First-principles data

Crystal; Space group; Functional; Remark; Result
InCu4Ni; P6/mmm; PBEsol; -; "unit cell volume 76.27 Å³; number of formula units Z 1; volume per atom 12.71 Å³"
SnCsP; P4/nmm; RPBE+D3; -; unit-cell volume (6 atoms) 293.8 Å³
Ag3SrAs2; C2/m; r2SCAN; -; volume of the conventional unit cell (Z = 4) 516.2 Å³
ordered MoS0.5Se1.5; P-3m1; PBE+D3(BJ); -; volume of the unit cell (12 atoms) 229.2 Å³
Lu2AsO2; I4/mmm; SevenNet-0 (machine-learned potential); -; unit cell volume (10 atoms) 166.8 Å³
ScLaS3; Pnma; r2SCAN+rVV10; -; "conventional cell volume 452.2 Å³; number of atoms in the cell 20"
PdMoTiTa; P4mm; optB88-vdW; -; unit-cell volume (4 atoms) 65.36 Å³
PtSrO3; P6_322; SevenNet-0 (machine-learned potential); -; "unit cell volume (10 atoms) 160.5 Å³; volume per atom 16.05 Å³"
AlTiNd2O6; P4/mmm; PBE; not the ground state; "unit cell volume 114.9 Å³; number of formula units Z 1; volume per atom 11.49 Å³"
Pb4SSe2Te; Cmme; PBEsol; -; "unit cell volume 924.8 Å³; number of formula units Z 4; volume per atom 28.90 Å³"
NaErO2; C2/c; PBE; -; "cell volume V 433.9 Å³; number of formula units Z 8"
Ruddlesden–Popper Nb2SrLi2O7; I4/mmm; r2SCAN; -; "conventional cell volume 282.2 Å³; number of atoms in the cell 24; volume per atom 11.76 Å³"
InScGa2N4; R3m; PBE; -; "cell volume (hexagonal axes) 264.3 Å³; number of formula units Z 3"
Ge4Ga4Bi4SeS3; P3m1; rev-vdW-DF2; -; "unit cell volume 435.3 Å³; number of formula units Z 1"
Nb2PtS4Se2; C2/m; rVV10; -; conventional cell volume (Z = 2) 376.4 Å³
Tl; Fm-3m; PBEsol; -; "cell volume 113.4 Å³; number of atoms in the cell 4"